Calculations on calcium fluorosilicate (Fm3̄m) with vdW-DF-C09 yield a lowest optical-branch frequency at the BZ center (negative for an imaginary mode) of -39.69 cm-1.
With PBEsol, we obtain for zinc-blende ZnS (F-43m) (+2.4% biaxial strain in the (001) plane, other dimensions held) a lowest optical-branch frequency at the BZ center (negative for an imaginary mode) of 256.5 cm-1.